Calculations on NiAg3 in Pm-3m with r²SCAN yield a ΔHf of 0.22 eV/atom.
With r2SCAN+rVV10, we obtain for Mg₅CBi₂ in Pnma a ΔHf of -0.16 eV/atom.
Calculations on TiMn6Al5 in Immm with r²SCAN yield a ΔHf of -0.31 eV/atom.
Calculations on Th₁₁O₁₂Te₁₀ in I4/mmm with r2SCAN+rVV10 yield a ΔHf of -3.05 eV/atom.
Calculations on Pd₃Si in Pnma with PET-MAD (a learned potential that was trained on r2SCAN), at its own relaxed structure and not DFT's yield a ΔHf of -0.61 eV/atom. Experiment gives Pd3Si (Pnma) a formation enthalpy of -253 kJ/mol (298 K).
Calculations on Mg₂LaTaO₆ in R3 with MACE-MPA-0 (machine-learned potential) yield a ΔHf of -3.12 eV/atom.
Calculations on SrAgZn in Imm2 with SCAN (remark: doubtful: it includes the strain energy of another functional's geometry) yield a ΔHf of -0.29 eV/atom.
With AM05, we obtain for TiSnTe in P4/nmm a ΔHf of -0.47 eV/atom.
With r²SCAN, we obtain for Ba₃SrPt₃Si₂₀ in Pm3̄n a ΔHf of -0.41 eV/atom.
Calculations on Sc2B4O9 in C2 with r²SCAN yield a ΔHf of -2.94 eV/atom.
Calculations on Re₂Ir₃Al in Cmmm with r²SCAN yield a ΔHf of -0.34 eV/atom.
With RPA@r2SCAN, we obtain for In₂BiS in P4/mmm a ΔHf of -0.23 eV/atom.
Calculations on In₅S₇ in C2/m with GGA-PBEsol yield a ΔHf of -0.53 eV/atom.
Calculations on Y₅In₃ in I4/mcm with r²SCAN yield a ΔHf of -0.56 eV/atom.
With r²SCAN, we obtain for KNiO₂ in I4̄2d a ΔHf of -1.27 eV/atom.
With r²SCAN, we obtain for CaRuN₃ in Cmcm (remark: doubtful) a ΔHf of -0.28 eV/atom.